DFT results

Calculations on RaSrBiSbO6 (F-43m) with PET-MAD-S 1.6 (machine-learned potential) yield a unit cell volume (Z = 4) of 634.4 Å³ and a volume per atom of 15.86 Å³.
Calculations on CsCuF2 (R-3m) with SevenNet-0 (machine-learned potential) yield a conventional cell volume (hexagonal axes, 12 atoms) of 213.2 Å³.
With DFT (r2SCAN), we obtain for La3Pt4Ge2 (C2/m) a cell volume (Z = 2) of 412.0 Å³ and a volume per atom of 22.89 Å³.
Calculations on orthorhombic FeW7Ni2 (Amm2) with DFT (PBEsol) yield a unit cell volume of 285.1 Å³, a number of atoms in the cell of 20 and a volume per atom of 14.26 Å³.
With DFT (r2SCAN), we obtain for Al3B4N (P3m1) a volume of the unit cell (8 atoms) of 77.76 Å³.
Calculations on rhombohedral LuGaF6 (R-3) with r2SCAN+D3(BJ)-ATM yield a conventional cell volume (hexagonal axes) of 333.4 Å³, a number of formula units Z of 3 and a volume per atom of 13.89 Å³.
With DFT (PBE), we obtain for tetragonal BaIn4Si3 (P4/mmm) a cell volume (Z = 1) of 211.2 Å³ and a volume per atom of 26.40 Å³.
Calculations on rock-salt MgS (Fm-3m) with HSE06+D3 yield a unit-cell volume (8 atoms) of 133.8 Å³ and a volume per atom of 16.73 Å³.
Calculations on cubic Ir6Al2B (Fm-3m) with DFT (PBEsol) yield a cell volume V (Z = 4) of 483.3 Å³ and a volume per atom of 13.43 Å³.
With DFT (r2SCAN), we obtain for tetragonal AgScTe2 (P-421m) a volume of the conventional unit cell (8 atoms) of 215.3 Å³.
With RPBE, we obtain for tetragonal In3AlP4 (I-42m) a volume of the unit cell of 822.1 Å³ and a number of atoms in the cell of 32.
With DFT (PBEsol), we obtain for CaCNBi (R3m) a volume of the conventional unit cell (hexagonal axes, Z = 3) of 276.7 Å³ and a volume per atom of 23.05 Å³.
Calculations on monoclinic Hf4PtZn (C2/m) with SevenNet-0 (machine-learned potential) yield a conventional cell volume of 236.4 Å³, a number of formula units Z of 2 and a volume per atom of 19.70 Å³.
Calculations on hexagonal ScGa3C3 (P-6m2) with DFT (r2SCAN) yield a unit cell volume of 97.61 Å³, a number of atoms in the cell of 7 and a volume per atom of 13.94 Å³.
With r2SCAN+rVV10, we obtain for monoclinic CaY2Te4 (P2/m) a cell volume V (7 atoms) of 239.3 Å³ and a volume per atom of 34.18 Å³.
Calculations on trigonal KBiMgBr6 (P312) with r2SCAN+rVV10 yield a cell volume V of 305.5 Å³ and a number of formula units Z of 1.